Calculated properties

DFT (r2SCAN) run on Ag3AsO3 [R3c], +1.5% biaxial strain in the (0001) plane finished: lattice constant a = 8.190 Å, lattice constant c = 10.40 Å, density = 7.365 g/cm³, mean distance to the nearest neighbour = 1.979 Å, shortest distance from Ag to its first shell of neighbours = 2.268 Å, longest distance from Ag to its first shell of neighbours = 2.563 Å
DFT (r2SCAN) run on potassium sodium rhenium oxide K₃Na₂ReO₆ [C2/m] finished: energy above hull = 9 meV/atom, cohesive energy = 4.30 eV/atom, density = 4.32 g/cm³, formation energy with spin-orbit coupling = -1.857 eV/atom
r²SCAN with HSE06 band edges run on BaSb2B2O7 [R32], interstitial O, in the growth that favours it most (remark: further charges may be stable) finished: formation energy with Fermi level in mid gap = 1.59 eV
r²SCAN+rVV10 run on HgLi₂SI₂ [Cmc2₁] finished: mean Bader charge (Li) = 0.89 e, mean Bader charge (Hg) = 0.56 e, mean Bader charge (S) = -0.74 e, mean Bader charge (I) = -0.81 e